First-principles data

formula & symmetry & theory & remark & result \\
\hline
SnHfO4 & Cmmm & r2SCANh & - & unit cell volume 147.1 Å³; number of atoms in the cell 12; volume per atom 12.26 Å³ \\
Ir2Ca5N6 & I4/mmm & DFT (PBE) & - & unit cell volume 408.5 Å³; number of formula units Z 2; volume per atom 15.71 Å³ \\
SnIn2CdN4 & I-42m & PBEsol+D3 & - & unit cell volume (Z = 2) 250.4 Å³ \\
TaMg2N3 & Cc & r2SCAN meta-GGA & - & volume of the conventional unit cell (24 atoms) 249.6 Å³ \\
diamond cubic silicon & - & rSCAN & - & volume of the conventional unit cell 161.1 Å³; number of atoms in the cell 8 \\
CuZnPt7 & P312 & HSEsol & - & unit cell volume 128.5 Å³; number of atoms in the cell 9 \\
VRuRhGa & P4mm & r2SCAN meta-GGA & - & unit cell volume (4 atoms) 54.08 Å³ \\
MoW2Al6 & C222 & r2SCAN+rVV10 & - & volume of the unit cell (18 atoms) 271.2 Å³ \\
MoNb3W4 & Cm & HISS+SOC & - & cell volume 261.3 Å³; number of atoms in the cell 16 \\
Lu2YLaO6 & R32 & DFT (PBE) & - & volume of the conventional unit cell (hexagonal axes, 30 atoms) 432.7 Å³ \\
Au3Pd12Sb & Im-3m & r2SCAN meta-GGA & - & unit cell volume 500.5 Å³; number of atoms in the cell 32 \\
Ag4Cd6Sr & P-6m2 & r2SCAN meta-GGA & - & unit cell volume (11 atoms) 246.0 Å³ \\
rhombohedral potassium niobate & - & DFT-LDA & - & conventional cell volume (hexagonal axes) 186.9 Å³; number of atoms in the cell 15 \\
ordered Rb2Se0.5Te0.5 & R-3m & r2SCAN meta-GGA & - & unit cell volume (hexagonal axes) 858.6 Å³; number of atoms in the cell 18 \\
Ru2YCaSi4 & Pm & r2SCAN meta-GGA & - & conventional cell volume 142.7 Å³; number of formula units Z 1 \\
Cu2NiFe & I-4m2 & DFT (PBEsol) & - & unit cell volume 88.80 Å³; number of atoms in the cell 8 \\
CaO (calcium oxide) & P4_2/mnm & HSE06 hybrid DFT & - & unit cell volume 147.2 Å³; number of formula units Z 4; volume per atom 18.40 Å³ \\
SrSiV2O8 & P-3 & DFT (PBEsol) & - & unit cell volume (Z = 1) 159.6 Å³ \\
BeCd4Se2Te3 & Cm & r2SCAN meta-GGA & - & unit cell volume 595.3 Å³; number of atoms in the cell 20 \\
Bi3Rh4Nb4Sb & P-43m & SOGGA & doubtful & unit cell volume (12 atoms) 239.1 Å³ \\
ThCr2Si2-type Ir2LaSi2 & - & r2SCAN meta-GGA & - & unit cell volume 176.8 Å³; number of formula units Z 2 \\
CoIn2NpO8 & C2/m & r2SCAN+U & - & conventional cell volume 304.6 Å³; number of formula units Z 2 \\
PtRu2Pu5 & I4/mcm & r2SCAN meta-GGA & - & conventional cell volume 730.2 Å³; number of formula units Z 4 \\
BN & F-43m & PET-MAD-S 1.6 (machine-learned potential) & - & conventional cell volume (Z = 4) 46.84 Å³ \\
Co3Ti2Si & P6_3/mmc & HSE06 hybrid DFT & - & volume of the conventional unit cell 142.8 Å³; number of formula units Z 2 \\
AgBO2 & P21/c & DFT (PBEsol) & - & cell volume (16 atoms) 181.1 Å³; volume per atom 11.32 Å³ \\
Cd3Te2S & P3m1 & r2SCAN+rVV10 & - & cell volume V 187.3 Å³; number of atoms in the cell 6 \\
Ni2Mg3Ho4 & P2/m & r2SCAN meta-GGA & - & unit cell volume (9 atoms) 210.2 Å³ \\
NiCoRh2Sc4 & C2/m & r2SCAN meta-GGA & - & unit cell volume (Z = 2) 256.6 Å³; volume per atom 16.04 Å³ \\
K3NbSe2Te2 & Fmm2 & r2SCAN+D3(BJ) & - & unit cell volume 1123 Å³; number of formula units Z 4 \\
Tl2HfI5Cl & I4mm & r2SCAN+rVV10 & - & volume of the unit cell 682.6 Å³; number of atoms in the cell 18 \\
InBr (indium(I) bromide) & Cmcm & revPBE & it relaxed far from the starting structure & unit-cell volume 439.0 Å³; number of formula units Z 4 \\